DFT results

crystal; space group; system; functional; remark; result; experiment
TcPa4Te2Se; P2/m; -; r2SCAN+rVV10; -; "energy above the convex hull 59 meV per atom; cohesive energy of the solid 6.00 eV per atom; total density of states (TDOS) at E_F 1.33 per eV per atom; unenhanced Sommerfeld coefficient γ 25.04 mJ/(mol K²); mass per unit volume 10.84 g/cc; spin-orbit-corrected formation energy per atom -0.801 eV per atom"; -
GaMgSrBa; F-43m; -; DFT (r2SCAN); -; "energy above the convex hull 109 meV per atom; cohesive energy of the solid 2.29 eV per atom; total density of states (TDOS) at E_F 0.96 per eV per atom; unenhanced Sommerfeld coefficient γ 9.08 mJ/(mol K²); mass per unit volume 3.81 g/cc"; -
AgNi3Y4; Pmm2; -; DFT (r2SCAN); -; "energy above the convex hull 35 meV per atom; cohesive energy of the solid 4.49 eV per atom; total density of states (TDOS) at E_F 0.71 per eV per atom; unenhanced Sommerfeld coefficient γ 13.36 mJ/(mol K²); mass per unit volume 6.28 g/cc"; -
AlCoRuNb; Pmmm; -; PBEsol+DMFT; -; Sommerfeld constant 15.600 mJ/(mol K²); -
ScAuO2; P6_3/mmc; -; a learned potential, harmonic, at constant volume, on a structure that the potential relaxed and DFT didn't; -; harmonic phonon heat capacity at 298 K calculated with a machine-learned potential 78.4 J/(mol K); -
Re2LaSi2; Imma; -; DFT (r2SCAN); -; "energy above the convex hull 0.0 meV per atom; cohesive energy of the solid 6.26 eV per atom; total density of states (TDOS) at E_F 0.31 per eV per atom; unenhanced Sommerfeld coefficient γ 3.70 mJ/(mol K²); mass per unit volume 10.17 g/cc; spin-orbit-corrected formation energy per atom -0.569 eV per atom"; density 10.42 g/cm³ (single crystal, X-ray density, X-ray diffraction)
SrCdSn2O6; R3; -; DFT-PBEsol; -; "orientationally averaged electronic relative permittivity ε_r,∞ 4.425; isotropically averaged linear thermal expansion coefficient (TEC) at 300 K 7.284 10⁻⁶/K; overall Grueneisen parameter (T = 300 K) 1.108; C_p at 300 K 202.7 J/(mol K); entropy at 298.15 K 223.9 J/(mol K); directionally averaged long-wavelength refractive index 2.104"; -
IrNi3Co4; P2/m; -; PBEsol+DMFT; -; Sommerfeld constant 119.92 mJ/(mol K²); -
RuZnLaSrO6; Pc; -; DFT (r2SCAN); -; "heat capacity at 50 K and constant volume 37 J/(mol K); heat capacity at 100 K and constant volume 96 J/(mol K); heat capacity at 200 K and constant volume 169 J/(mol K); heat capacity at 298 K and constant volume 203 J/(mol K); heat capacity at 600 K and constant volume 236 J/(mol K); heat capacity at 1000 K and constant volume 244 J/(mol K)"; -
Y6BSe3S2; C2/m; -; DFT (r2SCAN); -; "energy above the convex hull 0.0 meV per atom; cohesive energy of the solid 5.64 eV per atom; total density of states (TDOS) at E_F 0.35 per eV per atom; unenhanced Sommerfeld coefficient γ 10.0 mJ/(mol K²); mass per unit volume 5.22 g/cc"; -
AuAsO3; C2/m; -; DFT (r2SCAN); -; "vibrational entropy S_vib at T = 50 K 11.0 J/(mol K); vibrational entropy S_vib at T = 100 K 30.0 J/(mol K); vibrational entropy S_vib at T = 200 K 67.0 J/(mol K); vibrational entropy S_vib at T = 298 K 99.5 J/(mol K); vibrational entropy S_vib at T = 600 K 172.5 J/(mol K); vibrational entropy S_vib at T = 1000 K 232.5 J/(mol K)"; -
amorphous iron-cobalt-nickel-zirconium (30 at.% Fe, 28 at.% Co, 22 at.% Ni and 20 at.% Zr); -; -; DFT (r2SCAN); a learned potential made the glass; "S_vib(300 K) 3.84 k_B per atom; phonon zero-point energy 33.1 meV per atom"; -
ReNiSn; F-43m; on the lattice of MnNiSn; PBEsol+DMFT; -; Sommerfeld constant 17.292 mJ/(mol K²); -
CaThNb2O8; C2; -; r2SCAN, quasi-harmonic to first order, at constant pressure, with the electrons' part, if any; -; heat capacity at constant pressure at 300 K (r2SCAN) 236 J/(mol K); -
TiCsCl3; C2/m; -; r2SCAN+U+rVV10; -; "heat capacity at 50 K and constant volume 48.5 J/(mol K); heat capacity at 100 K and constant volume 85.0 J/(mol K); heat capacity at 200 K and constant volume 111.0 J/(mol K); heat capacity at 298 K and constant volume 118.0 J/(mol K); heat capacity at 600 K and constant volume 123.0 J/(mol K); heat capacity at 1000 K and constant volume 124.0 J/(mol K)"; -
Rh6Cr5Si; Immm; -; DFT (r2SCAN); -; "energy above the convex hull 0.0 meV per atom; cohesive energy of the solid 4.88 eV per atom; total density of states (TDOS) at E_F 0.65 per eV per atom; unenhanced Sommerfeld coefficient γ 18.5 mJ/(mol K²); mass per unit volume 9.34 g/cc"; -
Pt7Ni5; C2; -; DFT (r2SCAN); -; "energy above the convex hull 48 meV per atom; cohesive energy of the solid 5.33 eV per atom; total density of states (TDOS) at E_F 1.06 per eV per atom; unenhanced Sommerfeld coefficient γ 29.9 mJ/(mol K²); mass per unit volume 16.85 g/cc; spin-orbit-corrected formation energy per atom -0.073 eV per atom"; -
Sn2Co; I4/mcm; +2% uniaxial strain parallel to [100]; PBEsol+DMFT; -; Sommerfeld constant 4.671 mJ/(mol K²); -
Ba4Sr3Mg2; C2/m; -; DFT (r2SCAN); -; "energy above the convex hull 66 meV per atom; cohesive energy of the solid 1.87 eV per atom; total density of states (TDOS) at E_F 1.11 per eV per atom; unenhanced Sommerfeld coefficient γ 23.58 mJ/(mol K²); mass per unit volume 3.08 g/cc"; -
Zn8Cu5; I-43m; -; DFT (r2SCAN); -; "energy above the convex hull 0.0 meV per atom; cohesive energy of the solid 2.53 eV per atom; total density of states (TDOS) at E_F 0.15 per eV per atom; unenhanced Sommerfeld coefficient γ 4.5 mJ/(mol K²); mass per unit volume 8.37 g/cc"; -
KH3FPO4; P2_1/c; -; DFT (r2SCAN); -; "vibrational entropy S_vib at T = 50 K 23 J/(mol K); vibrational entropy S_vib at T = 100 K 62 J/(mol K); vibrational entropy S_vib at T = 200 K 125 J/(mol K); vibrational entropy S_vib at T = 298 K 174 J/(mol K); vibrational entropy S_vib at T = 600 K 288 J/(mol K); vibrational entropy S_vib at T = 1000 K 391 J/(mol K)"; -
Ru2MgO6; P321; -; DFT (r2SCAN); -; "energy above the convex hull 52 meV per atom; cohesive energy of the solid 4.96 eV per atom; total density of states (TDOS) at E_F 0.07 per eV per atom; unenhanced Sommerfeld coefficient γ 1.62 mJ/(mol K²); mass per unit volume 5.87 g/cc"; -
Al2In5Sc4; P2/m; -; DFT (r2SCAN); -; "energy above the convex hull 21 meV per atom; cohesive energy of the solid 3.69 eV per atom; total density of states (TDOS) at E_F 0.45 per eV per atom; unenhanced Sommerfeld coefficient γ 11.8 mJ/(mol K²); mass per unit volume 5.66 g/cc"; -
romarchite (SnO); -; -; r2SCAN+rVV10; -; "heat capacity at 50 K and constant volume 11.2 J/(mol K); heat capacity at 100 K and constant volume 23.2 J/(mol K); heat capacity at 200 K and constant volume 37.2 J/(mol K); heat capacity at 298 K and constant volume 43.0 J/(mol K); heat capacity at 600 K and constant volume 48.0 J/(mol K); heat capacity at 1000 K and constant volume 49.2 J/(mol K)"; heat capacity 44.31 J/(mol K) (298 K)